Q: What does r2SCAN+rVV10 give for tetragonal BaSr2BiN (P4/mmm)?
A: The colour CIELAB (L*) is 64, the colour CIELAB (a*) is 0.00, the colour CIELAB (b*) is -1 and the colour CIELAB (C*) is 1.

Task: estimate the rVV10 result for trigonal W2ReTe4Se2 (P3m1).
Answer: energy of formation 0.03 eV/atom

Task: estimate the HSE06 result for monoclinic Na4GeO3 (Cc).
Answer: calculated least direct gap 2.94 eV and calculated band gap with spin-orbit coupling 2.76 eV

Task: estimate the r²SCAN result for HfV5Mo6 (Immm).
Answer: permittivity at 633 nm (ε1) -1.2 and permittivity at 633 nm (ε2) 28

Task: estimate the r²SCAN result for the (100) cubic Sc6Al2N surface (Fm-3m) (top layer Sc2Al2, then Sc4N).
Answer: work function 3.25 eV

Q: What does r²SCAN give for orthorhombic BaNi2Rh (Pmmn)?
A: The width of hyperbolic range is 0.00 eV and the mean interband ε2 from 800 to 2500 nm is 38.

Q: What does r2SCAN+rVV10 give for triclinic C16H12N2O (P1)?
A: The elastic constant (C24) is -2.6 GPa, the elastic constant (C25) is -2.6 GPa, the elastic constant (C26) is -0.6 GPa, the elastic constant (C34) is 0.5 GPa, the elastic constant (C35) is 0.2 GPa and the elastic constant (C36) is 0.6 GPa.

Q: What does r²SCAN give for orthorhombic Pb3O4 (red lead) (Pbam)?
A: The highest mode slope is 3.7 cm-1/GPa, the highest mode Gruneisen parameter is 0.28, the least Gruneisen parameter of modes from 50 cm-1 is -1.03 and the bulk modulus is 39 GPa.

Q: What does r2SCAN+rVV10 give for a-Te47Sb32As21 (remark: a learned potential made the glass)?
A: The density is 5.81 g/cm³.

Q: What does LDA give for tetragonal LiCuSc2S4 (I-42m)?
A: The calculated band gap is 1.71 eV.

Q: What does r2SCAN+rVV10 give for orthorhombic TlBiO4 (Cmmm) (remark: doubtful: the cells may differ in a second way, such as a distortion that only some of them made, so their differences needn't come from the stated change)?
A: The energy of formation is -0.88 eV/atom.

Task: estimate the r²SCAN result for triclinic AgMgF5 (P-1).
Answer: net moment 0.00 μB/atom

Task: estimate the r2SCAN+SOC result for holes in orthorhombic CaRhIn4 (Pmma) (remark: The undoped crystal's own electrons and holes change the coefficient by 10 μV/K or more up to 10²¹ per cm³ at 300 K, up to 10²¹ at 600 K and up to 10²¹ at 900 K, and the second set's often at heavier doping and lower temperature too. Those values, of which some even have their sign reversed, hang on the overlap, and on giving electrons and holes the same relaxation time. HSE06 gives these bands no gap).
Answer: Seebeck coefficient at 900 K (doping 1e+18 per cm³) 3 μV/K, Seebeck coefficient at 900 K (doping 1e+19 per cm³) 3 μV/K, Seebeck coefficient at 900 K (doping 1e+20 per cm³) 2 μV/K and Seebeck coefficient at 900 K (doping 1e+21 per cm³) 0 μV/K

Task: estimate the r²SCAN result for Zr4SnSi (P4/mcc).
Answer: states at Fermi level with spin-orbit coupling 0.45 per eV per atom

Task: estimate the GGA-PBEsol result for monoclinic Cs3RbAu2P2 (Pm) (+3% equibiaxial strain in (001), other strain components zero).
Answer: lowest optical phonon at the zone centre (negative if imaginary) 23.66 cm⁻¹

Task: estimate the r2SCAN+U result for tetragonal InCrSbO6 (P42nm) (temp. 600 K).
Answer: frequency below which heat is carried in 100 nm grains (50%) 97 cm-1 and frequency below which heat is carried in 100 nm grains (90%) 225 cm-1

Q: What does GGA-PBEsol give for Nb2Ru (I4/mcm)?
A: The lowest optical phonon at the zone centre (negative if imaginary) is 77.66 cm⁻¹, the reflectance at 589 nm is 63.91 %, the refractive index at 589 nm is 3.551, the extinction coefficient at 589 nm is 4.317, the refractive index at 193 nm is 1.245 and the extinction coefficient at 193 nm is 2.842.

Task: estimate the HSE06 result for AgBiF4 (I41/amd).
Answer: calculated band gap 4.78 eV

Q: What does r2SCAN+U+rVV10 shifted to the HSE06 gap give for VBr3 (P-1)?
A: The calculated onset above band gap is 0.22 eV, the onset of direct absorption at 10 per μm is 2.88 eV, the direct absorption at 589 nm is 0.00 per μm and the efficiency of an ideal solar cell 0.5 μm thick by direct absorption is 12.4 %.

Task: estimate the r²SCAN result for cubic VHO (F-43m).
Answer: site moments (V) 1.56 μB

Task: estimate the PBE0 result for a pair made of zirconium-site tantalum and zirconium-site silicon in monoclinic zirconia (P21/c).
Answer: binding energy (positive if they attract) (Si_Zr(+1) + Ta_Zr(+1) → Si_Zr–Ta_Zr(+2)) 0.12 eV, binding energy (positive if they attract) (Si_Zr(0) + Ta_Zr(+1) → Si_Zr–Ta_Zr(+1)) 0.33 eV and binding energy (positive if they attract) (Si_Zr(-1) + Ta_Zr(0) → Si_Zr–Ta_Zr(-1)) 0.23 eV

Q: What does GGA-PBEsol give for orthorhombic ScHf2N2 (Immm) (cell parameters taken from ScTi2N2)?
A: The electron-phonon coupling constant λ is 0.495 and the electrons' mean free path at 300 K is 5.503 nm.

Q: What does r²SCAN give for Au8ZnIn2 (Immm)?
A: The interband ε2 (0.5 eV) is 85, the interband ε2 (0.75 eV) is 70, the interband ε2 (1 eV) is 41, the interband ε2 (1.25 eV) is 21, the interband ε2 (1.5 eV) is 16 and the interband ε2 (2 eV) is 10.

Task: estimate the r2SCAN+rVV10 result for tetragonal La8SiBi5 (I-4).
Answer: magnetisation 0.10 T and spin polarisation at Fermi level 4 %